DFT results

HfZr2Pd2 (P4/mbm) by r2SCAN meta-GGA => interband imaginary permittivity ε″ at 3 eV 9.4, interband imaginary permittivity ε″ at 5 eV 8.6
Sb3Te2S (P-3m1) by r2SCAN+rVV10 => interband imaginary permittivity ε″ at 3 eV 25, interband imaginary permittivity ε″ at 5 eV 3.7
Zr6Sb2N (C2/m) by r2SCAN meta-GGA => interband imaginary permittivity ε″ at 3 eV 12, interband imaginary permittivity ε″ at 5 eV 8.7
Sc2IrGa5 (I4/mmm) by r2SCAN meta-GGA => interband imaginary permittivity ε″ at 0.5 eV 73, interband imaginary permittivity ε″ at 0.75 eV 50, interband imaginary permittivity ε″ at 1 eV 35, interband imaginary permittivity ε″ at 1.25 eV 24, interband imaginary permittivity ε″ at 1.5 eV 25, interband imaginary permittivity ε″ at 2 eV 24